First-principles data

Task: estimate the a learned potential (on structures that it relaxed and DFT didn't) result for NaCaCl3 (Imm2) (ion: Na, by: vacancy, directions: 1).
Answer: Em for Na vacancy migration (ML potential) 0.45 eV